First-principles data

crystal & space group & system & experiment & theory & remark & result \\
\hline
Ru(0001)/tetragonal zirconia-structured HfO₂(101) interface & - & - & - & r2SCAN+rVV10 & - & interfacial spacing d 1.59 angstrom \\
tetragonal NbNi₉Cu₂ & P4/mmm & - & - & r2SCAN + SOC & - & orbital magnetic moment of copper with spins along c 0.004 μB; orbital moment μL of Cu for spins parallel to the a axis 0.004 μB \\
orthorhombic La₃ZnGe₃ & Imm2 & - & - & r2SCAN & - & g(EF) 0.44 per eV per atom \\
cubic ErV₂Al₂₀ & Fd3̄m & - & - & r2SCAN & - & unscreened plasma energy of the conduction electrons 2.76 eV; first (lowest) plasmon energy 16.40 eV; localized surface plasmon resonance quality factor −ε1/ε2 at 633 nm 0.43; absorptance averaged over the solar spectrum in the opaque limit 28 %; T_vis of a 10 nm film 14 %; average imaginary part of the interband relative permittivity (800–2500 nm) 92 \\
trigonal YAgS₂ & P3m1 & (112̄0) surface plane, t_film = 6.0 Å & - & HISS & - & calculated direct band gap 3.590 eV \\
tetragonal Ca₄PbTe₅ & I4/mmm & at p = 2 GPa & - & r2SCAN & - & frequency of the lowest Γ-point optical mode (negative values denote imaginary frequencies) 29.07 cm⁻¹; one-third of the trace of the high-frequency dielectric tensor 8.665; directionally averaged long-wavelength refractive index 2.944 \\
Co14Al & P42/mnm & interstitial Ne & - & r2SCAN & with the framework broken & binding energy Eb of one inserted Ne atom -6.30 eV \\
orthorhombic La₂PtGa & Amm2 & - & - & r2SCAN & - & calculated energy gap 0.00 eV \\
YBiTe3 & P21/m & - & - & r2SCAN+rVV10 shifted to the HSE06 gap & - & calculated E_onset − Eg 0.26 eV; direct absorption onset at α = 10 μm⁻¹ 2.04 eV; α_dir(589 nm) 12 per μm; photovoltaic efficiency limit of a 0.5 μm film from direct optical transitions 23.1 % \\
CuGaSe₂(110) grown on GaAs(110) & - & - & - & r2SCAN+rVV10 & - & work of separation per unit interface area 1.36 J/m2; shortest interatomic distance across the interface 2.34 angstrom; interface dipole energy 0.12 eV \\
rhombohedral Na₂AgInBr₆ & R3 & - & - & r2SCAN+rVV10 shifted to the HSE06 gap & - & refractive index at 589 nm (E ⊥ c) 2.03; index of refraction along c at a wavelength of 589 nm 2.06 \\
monoclinic Ag₂B₂SeS₃ & C2 & conduction electrons & - & HSE06 + SOC & - & Seebeck coefficient S at T = 300 K and doping concentration 1e+18 cm⁻³ -364 μV K⁻¹; Seebeck coefficient S at T = 300 K and doping concentration 1e+19 cm⁻³ -178 μV K⁻¹; Seebeck coefficient S at T = 300 K and doping concentration 1e+20 cm⁻³ -53 μV K⁻¹ \\
Co6Ir & P-3m1 & - & - & r2SCAN & - & density 11.37 g cm⁻³; atomisation energy per atom 5.05 eV atom⁻¹; N(EF) 0.76 per eV per atom \\
monoclinic Li₃(TeO₃)(OH) & P2₁/m & - & - & r2SCAN+rVV10 & without LO-TO splitting & top zone-centre optical mode 3780 cm⁻¹ \\
tetragonal TiRh₂Zn & P4/mmm & - & - & r2SCAN & - & unscreened plasma energy of the conduction electrons 2.50 eV; unscreened plasma energy (minimum over polarisation directions) 1.26 eV; first (lowest) plasmon energy 12.45 eV; absorptance averaged over the solar spectrum in the opaque limit 46 %; T_vis of a 10 nm film 21 %; width of the hyperbolic frequency range 0.00 eV \\
VTa2W3 & P4/mmm & - & - & r2SCAN+SOC & - & DOS within ~0.2 eV of EF 0.805 states/eV per atom \\
zinc-blende GaAs & - & +3.6% uniaxial deformation along [111] & unstrained GaAs (sphalerite, F-43m): band gap = 1.42 eV (298 K) & HSE06 & - & calculated energy gap 1.02 eV \\
tetragonal AuZn₂ & I4/mmm & - & - & r2SCAN & - & average atomic basin volume of gold from Bader analysis 20.8 Å³; average atomic basin volume of zinc from Bader analysis 12.5 Å³ \\
Nb₁.₅Ta₀.₅Se₃ & P2₁/m & random solid solution & - & r2SCAN & - & V/N 20.7 Å³/atom \\
CoPt8 & I4/mmm & - & - & EAM (force field) & - & compression modulus 288 GPa \\
monoclinic BaRh₂Si₂ & P2₁/c & (010) surface plane, t_film = 6.6 Å & - & r2SCAN & - & mean NN distance 2.487 angstrom; separation of the film's two opposite outermost atomic planes 5.462 angstrom; separation of the closest pair of atoms 2.250 angstrom \\
quaternary Heusler MnFeNiGa & F4̄3m & - & - & r2SCAN & - & d ln μ/d ln V of the magnetic moment μ 0.89; K 142 GPa \\
orthorhombic LaTa₃O₉ & Pnma & Ta-site Mn, 4a site at (0, 0, 0) & - & r2SCAN with HSE06 band edges & further charges may be stable & spectral width of the emission at T = 300 K (h⁺ capture, initial q = -2) 0.69 eV \\
trigonal BiGaTeO₆ & P312 & (112̄0) surface plane, terminated by 2 O over O, from the bulk band edges & - & r2SCAN & - & valence band maximum below the vacuum level 7.08 eV \\
Ti(0001) grown on InSe(0001) (P6̄m2) & - & - & - & r2SCAN+rVV10 & - & shortest interatomic distance across the interface 2.48 angstrom; interface dipole potential -0.70 eV \\
tetragonal DyCuAl₃ & I4mm & - & - & phonons alone in r2SCAN, at 300 K & - & electron λ_mfp (300 K, r2SCAN) 16.5 nm \\
monoclinic K₂Ag₄S₃ & C2/m & S-site F, 4i site at (0.35, 0, 0.46), under the growth conditions most favorable for the defect & - & r2SCAN with HSE06 band edges & further charges may be stable & E_f(q = +1, EF = E_VBM) 0.76 eV; E_f(q = 0, EF = E_VBM) 1.61 eV; E_f(q = -1, EF = E_VBM) 2.30 eV \\
triclinic Ti₂ON₂ & P1 & - & - & r2SCAN & - & 44 component of the elastic stiffness tensor in Voigt notation 111 GPa; 55 component of the elastic stiffness tensor in Voigt notation 112 GPa; 66 component of the elastic stiffness tensor in Voigt notation 114 GPa; 14 component of the elastic stiffness tensor in Voigt notation 1.7 GPa; 15 component of the elastic stiffness tensor in Voigt notation 0.1 GPa; 16 component of the elastic stiffness tensor in Voigt notation 0.9 GPa \\
CaRuSb2Te6 & P2/m & - & - & r2SCAN & - & V/N 31.0 Å³/atom \\
AgAu2Zn5 & I4/mmm & - & - & r2SCAN & - & optical dielectric constant (real part, 633 nm) -16; Im(ε) at 633 nm 17 \\
MgTi5O10 & P21/m & - & - & r2SCAN+U & - & energy above the ground-state hull 0.0 meV/atom; density 3.80 g cm⁻³ \\
Ca3GeO & Pnma & - & - & r2SCAN & - & 4s orbital population per Ge atom (occupied states) 1.7; normalized first moment of the occupied Ge 4s projected density of states about the VBM -7.74 eV; 4p orbital population per Ge atom (occupied states) 4.5; normalized first moment of the occupied Ge 4p projected density of states about the VBM -1.48 eV; 2p orbital population per O atom (occupied states) 5.4; normalized first moment of the occupied O 2p projected density of states about the VBM -4.97 eV \\